DFT results

| Formula | Symmetry | Method | Result |
|---|---|---|---|
| Mg4PtAu | R-3m | DFT-r2SCAN | mean net atomic charge of Mg from Bader analysis 1.50 e; mean net atomic charge of Pt from Bader analysis -3.27 e; mean net atomic charge of Au from Bader analysis -2.75 e |
| CdP4O11 | P-1 | DFT-r2SCAN | mean net atomic charge of Cd from Bader analysis 1.51 e; mean net atomic charge of P from Bader analysis 3.88 e; mean net atomic charge of O from Bader analysis -1.55 e |
| Tm2Re3Si5 | P4/mnc | DFT-r2SCAN | mean net atomic charge of Tm from Bader analysis 1.63 e; mean net atomic charge of Re from Bader analysis -0.86 e; mean net atomic charge of Si from Bader analysis -0.14 e |
| Au5Zn4Sn | P4/mmm | DFT-r2SCAN | mean net atomic charge of Au from Bader analysis -0.60 e; mean net atomic charge of Zn from Bader analysis 0.64 e; mean net atomic charge of Sn from Bader analysis 0.47 e |
| B2 NdZn | - | DFT-r2SCAN | mean net atomic charge of Nd from Bader analysis 1.12 e; mean net atomic charge of Zn from Bader analysis -1.12 e |
| ScHfIn6 | P4/mmm | DFT-r2SCAN | mean net atomic charge of Sc from Bader analysis 1.38 e; mean net atomic charge of Hf from Bader analysis 1.12 e; mean net atomic charge of In from Bader analysis -0.42 e |
| VIr2Al8 | Immm | DFT-r2SCAN | mean net atomic charge of V from Bader analysis -0.13 e; mean net atomic charge of Ir from Bader analysis -5.10 e; mean net atomic charge of Al from Bader analysis 1.29 e |
| MgGaAlF6 | P312 | DFT-r2SCAN | mean net atomic charge of Mg from Bader analysis 1.79 e; mean net atomic charge of Ga from Bader analysis 0.95 e; mean net atomic charge of Al from Bader analysis 2.63 e; mean net atomic charge of F from Bader analysis -0.90 e |
| Sr2Zn3Ge | Fmmm | DFT-r2SCAN | mean net atomic charge of Sr from Bader analysis 1.37 e; mean net atomic charge of Zn from Bader analysis -0.50 e; mean net atomic charge of Ge from Bader analysis -1.24 e |
| RhV3Te8 | C2/m | r²SCAN+rVV10 | mean net atomic charge of Rh from Bader analysis -0.24 e; mean net atomic charge of V from Bader analysis 1.12 e; mean net atomic charge of Te from Bader analysis -0.39 e |
| Ca2ScAg3 | P4/mmm | DFT-r2SCAN | mean net atomic charge of Ca from Bader analysis 1.33 e; mean net atomic charge of Sc from Bader analysis 1.54 e; mean net atomic charge of Ag from Bader analysis -1.40 e |
| C12H15ClN4O7 | P-1 | r²SCAN+rVV10 | mean net atomic charge of C from Bader analysis 0.62 e; mean net atomic charge of H from Bader analysis 0.44 e; mean net atomic charge of O from Bader analysis -1.23 e; mean net atomic charge of N from Bader analysis -1.32 e; mean net atomic charge of Cl from Bader analysis -0.21 e |
| CuIn5 | P4/mmm | DFT-r2SCAN | mean net atomic charge of Cu from Bader analysis -0.24 e; mean net atomic charge of In from Bader analysis 0.05 e |
| Ag2SnCl4 | I41/amd | r²SCAN+rVV10 | mean net atomic charge of Ag from Bader analysis 0.62 e; mean net atomic charge of Sn from Bader analysis 1.36 e; mean net atomic charge of Cl from Bader analysis -0.65 e |
| K2RuOF4 | Pbam | DFT-r2SCAN | mean net atomic charge of K from Bader analysis 0.90 e; mean net atomic charge of Ru from Bader analysis 2.03 e; mean net atomic charge of O from Bader analysis -0.92 e; mean net atomic charge of F from Bader analysis -0.73 e |
| Ti6CrBi2 | P-62m | DFT-r2SCAN | mean net atomic charge of Ti from Bader analysis 0.88 e; mean net atomic charge of Cr from Bader analysis -2.11 e; mean net atomic charge of Bi from Bader analysis -1.60 e |
| Rb2GeCl6 | Fm-3m | r²SCAN+rVV10 | mean net atomic charge of Rb from Bader analysis 0.88 e; mean net atomic charge of Ge from Bader analysis 1.93 e; mean net atomic charge of Cl from Bader analysis -0.61 e |
| CaMgPt | P-62m | DFT-r2SCAN | mean net atomic charge of Ca from Bader analysis 1.35 e; mean net atomic charge of Mg from Bader analysis 1.42 e; mean net atomic charge of Pt from Bader analysis -2.77 e |
| CsLi2ICl2 | P21/m | r²SCAN+rVV10 | mean net atomic charge of Cs from Bader analysis 0.87 e; mean net atomic charge of Li from Bader analysis 0.89 e; mean net atomic charge of I from Bader analysis -0.86 e; mean net atomic charge of Cl from Bader analysis -0.89 e |
| YPd3Ge2 | C2/m | DFT-r2SCAN | mean net atomic charge of Y from Bader analysis 1.80 e; mean net atomic charge of Pd from Bader analysis -0.56 e; mean net atomic charge of Ge from Bader analysis -0.05 e |
| Y5MgIn4 | P4/mmm | DFT-r2SCAN | mean net atomic charge of Y from Bader analysis 1.34 e; mean net atomic charge of Mg from Bader analysis -0.62 e; mean net atomic charge of In from Bader analysis -1.52 e |
| Zr4Fe2N | Fd-3m | DFT-r2SCAN | mean net atomic charge of Zr from Bader analysis 1.17 e; mean net atomic charge of Fe from Bader analysis -1.37 e; mean net atomic charge of N from Bader analysis -1.92 e |
| Sb2(HPO3)3 | P-1 | DFT-r2SCAN | mean net atomic charge of Sb from Bader analysis 2.13 e; mean net atomic charge of H from Bader analysis -0.57 e; mean net atomic charge of P from Bader analysis 3.67 e; mean net atomic charge of O from Bader analysis -1.51 e |
| Ba2Pd4SnBi3 | P-4m2 | r²SCAN+rVV10 | mean net atomic charge of Ba from Bader analysis 1.28 e; mean net atomic charge of Pd from Bader analysis -0.66 e; mean net atomic charge of Sn from Bader analysis 0.16 e; mean net atomic charge of Bi from Bader analysis -0.03 e |
| La6Co2Ag | Immm | DFT-r2SCAN | mean net atomic charge of La from Bader analysis 0.76 e; mean net atomic charge of Co from Bader analysis -1.48 e; mean net atomic charge of Ag from Bader analysis -1.58 e |
| BaAlGe | P-6m2 | DFT-r2SCAN | mean net atomic charge of Ba from Bader analysis 1.16 e; mean net atomic charge of Al from Bader analysis 1.02 e; mean net atomic charge of Ge from Bader analysis -2.19 e |
| calcium scandate (CaSc2O4) | Pnma | DFT-r2SCAN | mean net atomic charge of Ca from Bader analysis 1.57 e; mean net atomic charge of Sc from Bader analysis 2.07 e; mean net atomic charge of O from Bader analysis -1.43 e |
| Rb2BaO2 | P21/c | r²SCAN+rVV10 | mean net atomic charge of Rb from Bader analysis 0.77 e; mean net atomic charge of Ba from Bader analysis 1.39 e; mean net atomic charge of O from Bader analysis -1.47 e |
| Zr6C2O3N | C2/m | DFT-r2SCAN | mean net atomic charge of Zr from Bader analysis 1.85 e; mean net atomic charge of C from Bader analysis -2.27 e; mean net atomic charge of O from Bader analysis -1.53 e; mean net atomic charge of N from Bader analysis -1.99 e |
| Sr5Rh14B10 | Fmmm | DFT-r2SCAN | mean net atomic charge of Sr from Bader analysis 1.35 e; mean net atomic charge of Rh from Bader analysis -0.41 e; mean net atomic charge of B from Bader analysis -0.10 e |
| Ca3TeO6 | R-3 | DFT-r2SCAN | mean net atomic charge of Ca from Bader analysis 1.60 e; mean net atomic charge of Te from Bader analysis 3.42 e; mean net atomic charge of O from Bader analysis -1.37 e |
| Tl2NiCl2F2 | C2/m | r²SCAN+U+rVV10 | mean net atomic charge of Tl from Bader analysis 0.81 e; mean net atomic charge of Ni from Bader analysis 1.30 e; mean net atomic charge of Cl from Bader analysis -0.68 e; mean net atomic charge of F from Bader analysis -0.78 e |